{"compound": "Zn3NCl2I", "space_group": "Pm", "method": "DFT-LDA", "cell volume [Å³]": 141.2, "number of formula units Z": 1}
{"compound": "trigonal ordered Cd0.5Hg0.5Se", "space_group": "P3m1, no. 156", "method": "MACE-MPA-0 (machine-learned potential)", "cell volume (4 atoms) [Å³]": 122.8}
{"compound": "orthorhombic Ga2PAs", "space_group": "Pmc2_1, no. 26", "method": "GGA-PBE", "cell volume [Å³]": 177.8, "number of formula units Z": 2}
{"compound": "trigonal Ag3RhCo6", "space_group": "P3m1, no. 156", "method": "MACE-MPA-0 (machine-learned potential)", "cell volume [Å³]": 135.9, "number of formula units Z": 1, "volume per atom [Å³]": 13.59}